Calculated properties

C₇H₈S₂ (space group P1); r²SCAN+D4; crystallographic density D_x 1.37 g cm⁻³
EuLiAs (space group Pnma); r2SCAN meta-GGA; crystallographic density D_x 5.91 g cm⁻³; atomization energy per atom 3.42 eV atom⁻¹; DOS at the Fermi level 0.13 per eV per atom
CdNi₂Mg₂Gd₂ (space group Cmmm); r2SCAN meta-GGA; crystallographic density D_x 6.66 g cm⁻³; E_compound − E_competing phases 24 meV per atom; atomization energy per atom 3.38 eV atom⁻¹; DOS at the Fermi level 0.52 per eV per atom
CuK₂Br₃ (space group Pnma); r²SCAN+rVV10; crystallographic density D_x 3.65 g cm⁻³; E_compound − E_competing phases 3 meV per atom; atomization energy per atom 3.17 eV atom⁻¹
CrFeO₃ (space group R32); r²SCAN+U; crystallographic density D_x 5.20 g cm⁻³; E_compound − E_competing phases 21 meV per atom [experiment: CrFeO3 (R-3c): density 5 g/cm³]
ThMnBr₆ (space group R3); r²SCAN+U+rVV10; crystallographic density D_x 4.81 g cm⁻³; E_compound − E_competing phases 43 meV per atom
NbHfHS₄ (space group P6₃/mmc); r²SCAN+D4; crystallographic density D_x 5.20 g cm⁻³; E_compound − E_competing phases 52 meV per atom
GaTe2Se4Cl3 (space group Cm); rev-vdW-DF2; crystallographic density D_x 3.38 g cm⁻³